DFT results

[DFT (r2SCAN)] tetragonal SnNi2LaSb (P4/nmm, tetragonal): Sb 5p PDOS at E_F (states/eV/Sb atom) = 0.30
[r2SCAN+rVV10] AgGaTe2(110) (I-42d)/CuInTe2(110) (I-42d): work of separation = 0.853 J/m², shortest interatomic distance across the interface = 2.58 Å, dipole-induced potential shift at the interface = 0.0808 eV